Calculated properties

formula; symmetry; system; method; remark; result
TaNb₃PN₃; Cm; -; DFT (PBEsol); -; volume 11.9 Å³ per atom
VNi₇; Fm3̄m; (001) plane strained biaxially by +2%; SCAN+rVV10; -; "density of states within about 0.2 eV of the Fermi level 0.868 states/eV per atom; spin polarisation near the Fermi level -75.13 %; largest spin moment on one atom 0.975 μB"
α-quartz SiO2; P3221; P on Si's site next to interstitial F; hybrid DFT (HSE06); F_i can rearrange into a lower defect; binding energy (positive if they attract) (P_Si(+1) + F_i(0) → P_Si–F_i(+1)) 0.03 eV
Zn₃InGaO₆; R3m; hydrogen interstitial defect, at the allowed chemical potentials that minimize its formation energy; r²SCAN with HSE06 band edges; -; "formation energy with Fermi level at valence band top (charge +1) -1.21 eV; formation energy with Fermi level at valence band top (charge 0) 1.55 eV"
K2Co(CO3)2·4H2O; P21/c; -; r²SCAN+U+rVV10; -; magnetic moment 0.13 μB per atom
MgI₂·H₂O; Pnma; -; r²SCAN+rVV10; -; calculated least direct gap with spin-orbit coupling 4.16 eV
Cs₂KTlF₄; Cm; -; DFT (PBEsol); -; formation energy -2.40 eV per atom
KBa₃NbO₆; R3̄c; -; DFT (r2SCAN); -; calculated band gap 3.73 eV
HfPt3Zr4N2; Fmmm; -; DFT (PBEsol); -; lowest optical phonon at the zone centre (negative if imaginary) -199.9 cm⁻¹
AgTe3; I4/mmm; -; r²SCAN+rVV10; -; "wavelength (dip in reflectance) 570 nm; reflectance (dip in reflectance) 73 %"
SrCu₂Sb₂; P4/nmm; -; DFT (r2SCAN); -; "electrons per atom (filled shells, Cu 3d) 9.8; band centre from the Fermi level (filled shells, Cu 3d) -3.14 eV; electrons per atom (filled shells, Sb 5s) 1.7; band centre from the Fermi level (filled shells, Sb 5s) -9.61 eV; electrons per atom (filled shells, Sb 5p) 4.1; band centre from the Fermi level (filled shells, Sb 5p) -3.19 eV"
CsGaH₄; P4₂/nmc; -; DFT (r2SCAN); -; "energy above hull 0.0 meV/atom; cohesive energy 2.42 eV/atom; density 2.84 g/cm³"
Y₈As₄PSe₃; R3̄m; -; DFT (r2SCAN); -; "colour CIELAB (L*) 56; colour CIELAB (a*) 0.00; colour CIELAB (b*) -9; colour CIELAB (C*) 9"
Ga4TiO8; C2/m; -; r²SCAN shifted to the HSE06 gap; -; "onset of direct absorption at 1 per μm 4.55 eV; calculated onset above band gap 0.29 eV; onset of direct absorption at 10 per μm 5.27 eV; direct absorption at 589 nm 0.00 per μm; efficiency of an ideal solar cell 0.5 μm thick by direct absorption 0.0 %"
scandium(III) phosphate (ScPO₄); Cmcm; -; DFT (r2SCAN); -; formation energy -3.10 eV per atom
Y₃GaTe₆; Cmc2₁; -; r²SCAN+rVV10 shifted to the HSE06 gap; -; "refractive index at 589 nm (along a) 3.62; refractive index at 589 nm (along b) 3.38; refractive index at 589 nm (along c) 3.62"
MgMnCr₂Se₆; R3; -; DFT (r2SCAN); metallic, and in good metals electrons carry most of the heat; "bulk over shear modulus 1.90; longitudinal sound speed 4.86 km/s; transverse sound speed 2.71 km/s; mean sound speed 3.01 km/s; Debye temperature 327 K; minimum lattice thermal conductivity 0.76 W/(m K)"
BaPtPuS₃; Cmcm; -; DFT (r2SCAN); -; volume 23.4 Å³ per atom
TiTa₂B₂; P4/mbm; -; DFT (r2SCAN); -; calculated band gap 0.00 eV
WRe₃Be₈; P3m1; -; DFT (r2SCAN); -; states at Fermi level with spin-orbit coupling 0.25 per eV per atom
BiSbTe₃; P2/m; hydrogen interstitial defect, at the allowed chemical potentials that minimize its formation energy; r²SCAN+rVV10 with HSE06 band edges; -; formation energy with Fermi level in mid gap 1.58 eV
C10H16Cu3N10Zn; P-1; -; r²SCAN+rVV10; -; "field gradient Vzz (Zn) -2.11 ×10²¹ V/m²; field gradient's asymmetry (Zn) 0.76; quadrupole coupling size (Zn) 6.22 MHz; highest NQR line (Zn) 1.71 MHz"
K2Ti(BO3)2; R-3m; -; DFT (r2SCAN); -; "elastic constant (C11) 300 GPa; elastic constant (C12) 87.7 GPa; elastic constant (C13) 35.3 GPa; elastic constant (C33) 78.7 GPa; elastic constant (C44) 13.1 GPa; elastic constant (C14) 0.2 GPa"
Hf₈Al₄CN₃; P3̄m1; -; DFT (PBEsol); -; density of states within about 0.4 eV of the Fermi level 0.336 states/eV per atom